Simulation summary

With GGA-PBEsol, we obtain for Al₃Cu₂La (P6/mmm, hexagonal) (remark: without LO-TO splitting) a highest zone-center phonon frequency of 416 cm⁻¹.

With GGA-PBEsol, we obtain for Ti₃Si₅C₈ (P3m1, trigonal) (remark: without LO-TO splitting) a highest zone-center phonon frequency of 860 cm⁻¹.